DFT results

Task: estimate the r2SCAN+rVV10 result for F₇PbSb in P-1, no. 2.
Answer: RMS atomic displacement (Pb, a axis, 298 K) 0.136 Å, rms vibrational amplitude of Pb in the b direction at 298 K 0.124 Å, root mean square atomic displacement (Pb, ∥ c, 298 K) 0.126 Å, RMS atomic displacement (Sb, a axis, 298 K) 0.092 Å, rms vibrational amplitude of Sb in the b direction at 298 K 0.095 Å and root mean square atomic displacement (Sb, ∥ c, 298 K) 0.102 Å

Task: estimate the r2SCAN+rVV10 result for AgBaErSe₃ in Cmcm, no. 63.
Answer: RMS atomic displacement (Er, a axis, 298 K) 0.089 Å, rms vibrational amplitude of Er in the b direction at 298 K 0.100 Å, root mean square atomic displacement (Er, ∥ c, 298 K) 0.088 Å, RMS atomic displacement (Se, a axis, 298 K) 0.095 Å, rms vibrational amplitude of Se in the b direction at 298 K 0.099 Å and root mean square atomic displacement (Se, ∥ c, 298 K) 0.096 Å

Q: What does r2SCAN+U give for Ca2TiNbO6 in P21/m?
A: The RMS atomic displacement (Nb, a axis, 298 K) is 0.058 Å, the rms vibrational amplitude of Nb in the b direction at 298 K is 0.059 Å, the root mean square atomic displacement (Nb, ∥ c, 298 K) is 0.055 Å, the RMS atomic displacement (O, a axis, 298 K) is 0.079 Å, the rms vibrational amplitude of O in the b direction at 298 K is 0.082 Å and the root mean square atomic displacement (O, ∥ c, 298 K) is 0.080 Å.

Q: What does r²SCAN give for Ca₂NbO₆Rh in P2₁/c, no. 14?
A: The RMS atomic displacement (Ca, a axis, 298 K) is 0.082 Å, the rms vibrational amplitude of Ca in the b direction at 298 K is 0.079 Å, the root mean square atomic displacement (Ca, ∥ c, 298 K) is 0.085 Å, the RMS atomic displacement (Rh, a axis, 298 K) is 0.050 Å, the rms vibrational amplitude of Rh in the b direction at 298 K is 0.048 Å and the root mean square atomic displacement (Rh, ∥ c, 298 K) is 0.050 Å.

Q: What does r2SCAN+rVV10 give for Mn3Si2Te6 in P-31c?
A: The root mean square atomic displacement (Mn, ∥ c, 298 K) is 0.133 Å, the rms vibrational amplitude of manganese in a direction perpendicular to c at 298 K is 0.126 Å, the root mean square atomic displacement (Si, ∥ c, 298 K) is 0.108 Å, the rms vibrational amplitude of silicon in a direction perpendicular to c at 298 K is 0.094 Å, the root mean square atomic displacement (Te, ∥ c, 298 K) is 0.118 Å and the rms vibrational amplitude of tellurium in a direction perpendicular to c at 298 K is 0.100 Å.

Task: estimate the r2SCAN+U result for ClFeO₃Sr₂ in P4/nmm, no. 129.
Answer: root mean square atomic displacement (Cl, ∥ c, 298 K) 0.107 Å and rms vibrational amplitude of chlorine in a direction perpendicular to c at 298 K 0.097 Å

Q: What does r²SCAN give for BeCd₃O₄ in Pmn2₁, no. 31?
A: The RMS atomic displacement (O, a axis, 298 K) is 0.097 Å, the rms vibrational amplitude of O in the b direction at 298 K is 0.097 Å and the root mean square atomic displacement (O, ∥ c, 298 K) is 0.103 Å.

Task: estimate the r2SCAN+rVV10 result for Rb₄Sb₂Zn in R-3m, no. 166.
Answer: root mean square atomic displacement (Rb, ∥ c, 298 K) 0.227 Å, rms vibrational amplitude of rubidium in a direction perpendicular to c at 298 K 0.191 Å, root mean square atomic displacement (Zn, ∥ c, 298 K) 0.163 Å, rms vibrational amplitude of zinc in a direction perpendicular to c at 298 K 0.168 Å, root mean square atomic displacement (Sb, ∥ c, 298 K) 0.161 Å and rms vibrational amplitude of antimony in a direction perpendicular to c at 298 K 0.187 Å

Task: estimate the r2SCAN+U result for NaNi(SO₄)F·2H₂O in P2₁/m, no. 11.
Answer: RMS atomic displacement (O, a axis, 298 K) 0.115 Å, rms vibrational amplitude of O in the b direction at 298 K 0.127 Å, root mean square atomic displacement (O, ∥ c, 298 K) 0.115 Å, RMS atomic displacement (F, a axis, 298 K) 0.109 Å, rms vibrational amplitude of F in the b direction at 298 K 0.084 Å and root mean square atomic displacement (F, ∥ c, 298 K) 0.122 Å

Q: What does r2SCAN+rVV10 give for CuCrP₂S₆ (copper chromium thiophosphate) in P2₁/c, no. 14?
A: The RMS atomic displacement (Cu, a axis, 298 K) is 0.098 Å, the rms vibrational amplitude of Cu in the b direction at 298 K is 0.097 Å, the root mean square atomic displacement (Cu, ∥ c, 298 K) is 0.218 Å, the RMS atomic displacement (Cr, a axis, 298 K) is 0.079 Å, the rms vibrational amplitude of Cr in the b direction at 298 K is 0.079 Å and the root mean square atomic displacement (Cr, ∥ c, 298 K) is 0.102 Å.

Q: What does r²SCAN give for CuNi in P6₃/mmc, no. 194?
A: The root mean square atomic displacement (Ni, ∥ c, 298 K) is 0.069 Å, the rms vibrational amplitude of nickel in a direction perpendicular to c at 298 K is 0.070 Å, the root mean square atomic displacement (Cu, ∥ c, 298 K) is 0.072 Å and the rms vibrational amplitude of copper in a direction perpendicular to c at 298 K is 0.070 Å.

Task: estimate the r²SCAN result for Ag₃P₂S₈Y in C2/c, no. 15.
Answer: RMS atomic displacement (Ag, a axis, 298 K) 0.154 Å, rms vibrational amplitude of Ag in the b direction at 298 K 0.176 Å, root mean square atomic displacement (Ag, ∥ c, 298 K) 0.156 Å, RMS atomic displacement (Y, a axis, 298 K) 0.118 Å, rms vibrational amplitude of Y in the b direction at 298 K 0.112 Å and root mean square atomic displacement (Y, ∥ c, 298 K) 0.113 Å

Q: What does r²SCAN give for Zn2SnGeN4 in I-4?
A: The root mean square atomic displacement (N, ∥ c, 298 K) is 0.067 Å and the rms vibrational amplitude of nitrogen in a direction perpendicular to c at 298 K is 0.067 Å.

Task: estimate the r2SCAN+rVV10 result for CdMgSSe in P3m1, no. 156.
Answer: root mean square atomic displacement (Mg, ∥ c, 298 K) 0.129 Å, rms vibrational amplitude of magnesium in a direction perpendicular to c at 298 K 0.119 Å, root mean square atomic displacement (Cd, ∥ c, 298 K) 0.135 Å, rms vibrational amplitude of cadmium in a direction perpendicular to c at 298 K 0.143 Å, root mean square atomic displacement (Se, ∥ c, 298 K) 0.119 Å and rms vibrational amplitude of selenium in a direction perpendicular to c at 298 K 0.129 Å

Q: What does r2SCAN+U give for AlMnO₅Si in Pnnm, no. 58?
A: The RMS atomic displacement (Mn, a axis, 298 K) is 0.078 Å, the rms vibrational amplitude of Mn in the b direction at 298 K is 0.063 Å, the root mean square atomic displacement (Mn, ∥ c, 298 K) is 0.054 Å, the RMS atomic displacement (Al, a axis, 298 K) is 0.061 Å, the rms vibrational amplitude of Al in the b direction at 298 K is 0.062 Å and the root mean square atomic displacement (Al, ∥ c, 298 K) is 0.060 Å.

Q: What does r²SCAN give for Cu₃O₆Sc in Cmmm, no. 65?
A: The RMS atomic displacement (O, a axis, 298 K) is 0.069 Å, the rms vibrational amplitude of O in the b direction at 298 K is 0.069 Å and the root mean square atomic displacement (O, ∥ c, 298 K) is 0.078 Å.

Q: What does r²SCAN give for B₂K₃O₁₂Ta₃ in P-62m, no. 189?
A: The root mean square atomic displacement (K, ∥ c, 298 K) is 0.109 Å, the rms vibrational amplitude of potassium in a direction perpendicular to c at 298 K is 0.123 Å, the root mean square atomic displacement (Ta, ∥ c, 298 K) is 0.061 Å, the rms vibrational amplitude of tantalum in a direction perpendicular to c at 298 K is 0.057 Å, the root mean square atomic displacement (B, ∥ c, 298 K) is 0.093 Å and the rms vibrational amplitude of boron in a direction perpendicular to c at 298 K is 0.062 Å.

Q: What does r²SCAN give for CuS₃Ta in Pnma, no. 62?
A: The RMS atomic displacement (Cu, a axis, 298 K) is 0.103 Å, the rms vibrational amplitude of Cu in the b direction at 298 K is 0.102 Å, the root mean square atomic displacement (Cu, ∥ c, 298 K) is 0.097 Å, the RMS atomic displacement (Ta, a axis, 298 K) is 0.092 Å, the rms vibrational amplitude of Ta in the b direction at 298 K is 0.072 Å and the root mean square atomic displacement (Ta, ∥ c, 298 K) is 0.082 Å.

Q: What does r²SCAN give for Na2Ca(SO4)2 in C2/c?
A: The RMS atomic displacement (S, a axis, 298 K) is 0.095 Å, the rms vibrational amplitude of S in the b direction at 298 K is 0.086 Å, the root mean square atomic displacement (S, ∥ c, 298 K) is 0.095 Å, the RMS atomic displacement (O, a axis, 298 K) is 0.128 Å, the rms vibrational amplitude of O in the b direction at 298 K is 0.116 Å and the root mean square atomic displacement (O, ∥ c, 298 K) is 0.129 Å.

Task: estimate the r²SCAN result for F₁₂Hf₃ORb₂ in R-3m, no. 166.
Answer: root mean square atomic displacement (Rb, ∥ c, 298 K) 0.148 Å, rms vibrational amplitude of rubidium in a direction perpendicular to c at 298 K 0.135 Å, root mean square atomic displacement (Hf, ∥ c, 298 K) 0.077 Å, rms vibrational amplitude of hafnium in a direction perpendicular to c at 298 K 0.063 Å, root mean square atomic displacement (O, ∥ c, 298 K) 0.101 Å and rms vibrational amplitude of oxygen in a direction perpendicular to c at 298 K 0.067 Å

Q: What does r2SCAN+rVV10 give for Cd₄S₃Se in Pmn2₁, no. 31?
A: The RMS atomic displacement (Cd, a axis, 298 K) is 0.138 Å, the rms vibrational amplitude of Cd in the b direction at 298 K is 0.139 Å, the root mean square atomic displacement (Cd, ∥ c, 298 K) is 0.145 Å, the RMS atomic displacement (Se, a axis, 298 K) is 0.126 Å, the rms vibrational amplitude of Se in the b direction at 298 K is 0.126 Å and the root mean square atomic displacement (Se, ∥ c, 298 K) is 0.130 Å.

Task: estimate the r2SCAN+rVV10 result for SiSe₂ (silicon(IV) selenide) in P2₁/c, no. 14.
Answer: RMS atomic displacement (Si, a axis, 298 K) 0.146 Å, rms vibrational amplitude of Si in the b direction at 298 K 0.126 Å, root mean square atomic displacement (Si, ∥ c, 298 K) 0.126 Å, RMS atomic displacement (Se, a axis, 298 K) 0.160 Å, rms vibrational amplitude of Se in the b direction at 298 K 0.138 Å and root mean square atomic displacement (Se, ∥ c, 298 K) 0.145 Å

Task: estimate the r²SCAN result for Y₂O₂Se (yttrium oxyselenide) in P-3m1, no. 164.
Answer: root mean square atomic displacement (Y, ∥ c, 298 K) 0.065 Å, rms vibrational amplitude of yttrium in a direction perpendicular to c at 298 K 0.065 Å, root mean square atomic displacement (O, ∥ c, 298 K) 0.073 Å, rms vibrational amplitude of oxygen in a direction perpendicular to c at 298 K 0.077 Å, root mean square atomic displacement (Se, ∥ c, 298 K) 0.068 Å and rms vibrational amplitude of selenium in a direction perpendicular to c at 298 K 0.075 Å

Q: What does r²SCAN give for NaBS₂ (sodium metathioborate) in R-3c, no. 167?
A: The root mean square atomic displacement (Na, ∥ c, 298 K) is 0.193 Å, the rms vibrational amplitude of sodium in a direction perpendicular to c at 298 K is 0.200 Å, the root mean square atomic displacement (B, ∥ c, 298 K) is 0.147 Å, the rms vibrational amplitude of boron in a direction perpendicular to c at 298 K is 0.136 Å, the root mean square atomic displacement (S, ∥ c, 298 K) is 0.188 Å and the rms vibrational amplitude of sulfur in a direction perpendicular to c at 298 K is 0.142 Å.

Q: What does r²SCAN give for benitoite-type BaO₉Si₃Ti?
A: The root mean square atomic displacement (O, ∥ c, 298 K) is 0.101 Å and the rms vibrational amplitude of oxygen in a direction perpendicular to c at 298 K is 0.088 Å.

Task: estimate the r2SCAN+U result for F₅NiSb in P-1, no. 2.
Answer: RMS atomic displacement (Ni, a axis, 298 K) 0.104 Å, rms vibrational amplitude of Ni in the b direction at 298 K 0.094 Å, root mean square atomic displacement (Ni, ∥ c, 298 K) 0.098 Å, RMS atomic displacement (Sb, a axis, 298 K) 0.112 Å, rms vibrational amplitude of Sb in the b direction at 298 K 0.135 Å and root mean square atomic displacement (Sb, ∥ c, 298 K) 0.110 Å

Task: estimate the r²SCAN result for Bi₂O₆S in C2/c, no. 15.
Answer: RMS atomic displacement (Bi, a axis, 298 K) 0.084 Å, rms vibrational amplitude of Bi in the b direction at 298 K 0.093 Å, root mean square atomic displacement (Bi, ∥ c, 298 K) 0.089 Å, RMS atomic displacement (S, a axis, 298 K) 0.087 Å, rms vibrational amplitude of S in the b direction at 298 K 0.075 Å and root mean square atomic displacement (S, ∥ c, 298 K) 0.078 Å

Q: What does r2SCAN+rVV10 give for Br₅Pb₂Rb in I4/mcm, no. 140?
A: The root mean square atomic displacement (Rb, ∥ c, 298 K) is 0.153 Å, the rms vibrational amplitude of rubidium in a direction perpendicular to c at 298 K is 0.168 Å, the root mean square atomic displacement (Pb, ∥ c, 298 K) is 0.176 Å, the rms vibrational amplitude of lead in a direction perpendicular to c at 298 K is 0.143 Å, the root mean square atomic displacement (Br, ∥ c, 298 K) is 0.151 Å and the rms vibrational amplitude of bromine in a direction perpendicular to c at 298 K is 0.143 Å.

Q: What does r2SCAN+rVV10 give for Ca2MgSbAs in Cmc21?
A: The RMS atomic displacement (Sb, a axis, 298 K) is 0.090 Å, the rms vibrational amplitude of Sb in the b direction at 298 K is 0.097 Å, the root mean square atomic displacement (Sb, ∥ c, 298 K) is 0.093 Å, the RMS atomic displacement (As, a axis, 298 K) is 0.084 Å, the rms vibrational amplitude of As in the b direction at 298 K is 0.101 Å and the root mean square atomic displacement (As, ∥ c, 298 K) is 0.117 Å.

Q: What does r²SCAN give for Pd2Sn in Pnma?
A: The RMS atomic displacement (Pd, a axis, 298 K) is 0.105 Å, the rms vibrational amplitude of Pd in the b direction at 298 K is 0.104 Å, the root mean square atomic displacement (Pd, ∥ c, 298 K) is 0.097 Å, the RMS atomic displacement (Sn, a axis, 298 K) is 0.104 Å, the rms vibrational amplitude of Sn in the b direction at 298 K is 0.091 Å and the root mean square atomic displacement (Sn, ∥ c, 298 K) is 0.089 Å.

Q: What does r²SCAN give for HfLaO₆Sb in P-31c, no. 163?
A: The root mean square atomic displacement (La, ∥ c, 298 K) is 0.068 Å, the rms vibrational amplitude of lanthanum in a direction perpendicular to c at 298 K is 0.088 Å, the root mean square atomic displacement (Hf, ∥ c, 298 K) is 0.087 Å, the rms vibrational amplitude of hafnium in a direction perpendicular to c at 298 K is 0.062 Å, the root mean square atomic displacement (Sb, ∥ c, 298 K) is 0.071 Å and the rms vibrational amplitude of antimony in a direction perpendicular to c at 298 K is 0.060 Å.

Task: estimate the r2SCAN+U result for Ca₂Mo₃O₈ in P-1, no. 2.
Answer: RMS atomic displacement (Ca, a axis, 298 K) 0.086 Å, rms vibrational amplitude of Ca in the b direction at 298 K 0.082 Å, root mean square atomic displacement (Ca, ∥ c, 298 K) 0.080 Å, RMS atomic displacement (Mo, a axis, 298 K) 0.068 Å, rms vibrational amplitude of Mo in the b direction at 298 K 0.067 Å and root mean square atomic displacement (Mo, ∥ c, 298 K) 0.070 Å